DFT results

NaZnFe2(PO4)3 (space group P2_12_12_1) by r²SCAN+U → size of the Zn NMR quadrupolar coupling C_Q 10.8 MHz, frequency of the uppermost Zn NQR line 3.13 MHz
Au3VTe4 (space group P-43m) by DFT (PBEsol) → min. optical phonon freq. at Γ (imag. as negative) 33.63 cm⁻¹, optical birefringence (extraordinary minus ordinary) 0.000
ZrNb2C3 (space group P4/nmm) by r2SCAN meta-GGA → E_hull (compound itself excluded from the hull) 37 meV atom⁻¹
La5NiZn4 (space group P4/mmm) by r2SCAN meta-GGA → density of states at the Fermi level 0.86 per eV per atom
Ti3MnAl2 (space group Cmmm) by r2SCAN meta-GGA → electric field gradient (EFG) V_zz at manganese nuclei -0.44 ×10²¹ V/m², electric field gradient asymmetry η at the manganese nucleus 0.99, size of the Mn NMR quadrupolar coupling C_Q 3.53 MHz, frequency of the uppermost Mn NQR line 0.935 MHz
a-La2Si2O7/GaN gate stack by r2SCAN meta-GGA (remark: a learned potential made the glass) → insulator density 4.48 g/cm3, electronic dielectric constant of the gate insulator 3.16
Zr3TiF15 (space group C2/c) by HSE06 hybrid DFT → largest unsigned sphere-projected magnetic moment among titanium sites 0.73 Bohr magnetons
Sn2O(SO4) (space group P-42_1c), Li_Sn, Wyck. 8e, frac. coords [0.02, 0.29, 0.76] by r²SCAN with HSE06 band edges → number of unpaired electrons in the +1 charge state 0.00, number of unpaired electrons in the 0 charge state 1, number of unpaired electrons in the -1 charge state 0.00
Ag2CrS2F (space group P-3m1) by HSE06 hybrid DFT → high-frequency dielectric constant 7.68, refractive index n 2.77, n_max − n_min 0.430, sub-gap reflectivity R 0.221, electronic polarisability 16.2 Å³ per formula unit
Sr2TeI2 (space group P-3m1) by r²SCAN+rVV10 → energy separation between the two highest valence bands 0.00 eV
CsRbGeCl4 (space group I4mm), uniaxial ε_[110] = +2%, ε_⊥ = 0 by DFT-LDA (remark: without LO-TO splitting) → ω_max(Γ) 214 cm⁻¹
La3Pb7 (space group Cmmm) by DFT (PBEsol) → formation energy per atom -0.50 eV/atom